DFT results

ordered K$_{0.5}$Na$_{0.5}$C(010) slab in Pnma, 13.6 Å film
functional: LDA
valence band maximum below the vacuum level: 4.9 eV

Si2BP in I-42d, (001) surface, ending in 2 Si over BP, from the bulk band edges
functional: r2SCAN
valence band maximum below the vacuum level: 5.2 eV

α-MnMoO4-type chromium orthovanadate(010) slab, terminated by 2 O (out of 6 O) over Cr, a half layer of V, 4 O (out of 6 O) and Cr$_2$V$_2$O$_4$, from the bulk band edges
functional: r2SCAN+U
valence band maximum below the vacuum level: 6.8 eV

Ca2FeMoO6 in P21/c, (001) surface, ending in Ca2O2 over 2 O, from the bulk band edges
functional: r2SCAN+U
valence band maximum below the vacuum level: 3.1 eV

HfO2 in Pmn21, (100) surface, 5.1 Å film
functional: HSE12s
valence band maximum below the vacuum level: 6.3 eV

GaAlSe3 in Cc, (010) surface, ending in half a plane of Ga2Se2 over AlSe2, from the bulk band edges
functional: r2SCAN+rVV10
valence band maximum below the vacuum level: 6.3 eV

BaTi2O5 in Pnma, (010) surface, ending in BaTi2O5 over BaTi2O5, from the bulk band edges
functional: HSE06
valence band maximum below the vacuum level: 6.6 eV

Cd4Te3Se in Pmm2, (001) surface, ending in half a plane of Cd over 2 Te, from the bulk band edges
functional: r2SCAN+rVV10
valence band maximum below the vacuum level: 5.3 eV

monocalcium ferrite (CaFe$_2$O$_4$) in Pnma, (101) face, terminated by O (out of FeO) over O, Fe (out of FeO) and Ca, from the bulk band edges
functional: HSE06
valence band maximum below the vacuum level: 7.3 eV

NaO$_2$S(001) slab in P2/c, 5.8 Å film
functional: HSE06
valence band maximum below the vacuum level: 5.1 eV

zirconium trisulphide (ZrS$_3$) in Cmcm, (170) face, terminated by S over S, S, Zr, S and Zr, from the bulk band edges
functional: r2SCAN+rVV10
valence band maximum below the vacuum level: 6.1 eV

Ba2MnS3 in Pnma, (001) surface, ending in Ba over S, from the bulk band edges
functional: r2SCAN+rVV10
valence band maximum below the vacuum level: 3.9 eV

ordered Cd$_{0.5}$Zn$_{0.5}$Te$_{0.5}$S$_{0.5}$(11$\bar{2}$0) slab in R3m
functional: r2SCAN+rVV10
valence band maximum below the vacuum level: 5.7 eV

Ba$_2$F$_6$Ni(103) slab in I4/mmm, terminated by a half layer of F over F and F, from the bulk band edges
functional: HSE06
valence band maximum below the vacuum level: 8.1 eV

cubic antiperovskite AsCa$_3$N(210) slab, terminated by a half layer of CaAs over Ca$_2$N, from the bulk band edges
functional: r2SCAN
valence band maximum below the vacuum level: 2.8 eV

pyroxene CaGe$_2$O$_6$Zn(010) slab, terminated by 2 O over Ca, from the bulk band edges
functional: r2SCAN
valence band maximum below the vacuum level: 7.3 eV

ordered In$_{0.75}$Al$_{0.25}$As(210) slab in P$\bar{4}$3m, terminated by a half layer of In over As, from the bulk band edges
functional: HSE06
valence band maximum below the vacuum level: 5.4 eV

Cs$_2$STe$_2$(011) slab in Pnma
functional: r2SCAN+rVV10
valence band maximum below the vacuum level: 3.5 eV

Ba$_3$Ga$_2$N$_4$(111) slab in Pnna, terminated by Ga over Ba, from the bulk band edges
functional: HSE06
valence band maximum below the vacuum level: 2.3 eV

BLaN$_2$(010) slab in P$\bar{1}$, terminated by N over N and La$_2$B$_2$N, from the bulk band edges
functional: HSE06
valence band maximum below the vacuum level: 5.1 eV

calcium diazide (Ca(N$_3$)$_2$) in Fddd, (010) face, terminated by 2 N over CaN$_2$, from the bulk band edges
functional: r2SCAN
valence band maximum below the vacuum level: 6.4 eV

Ag$_2$HgSe$_4$Si(001) slab in I$\bar{4}$2m, terminated by a half layer of Ag over 2 Se, from the bulk band edges
functional: HSE06
valence band maximum below the vacuum level: 5.4 eV

Br$_4$Cs$_5$H(100) slab in I4/mmm, 10.1 Å film
functional: PBEsol
valence band maximum below the vacuum level: 3.8 eV

Ca$_3$Ni$_2$O$_7$(110) slab in Cmc2$_1$, terminated by O (out of CaO) over Ca (out of CaO) and O, from the bulk band edges
functional: r2SCAN
valence band maximum below the vacuum level: 5.8 eV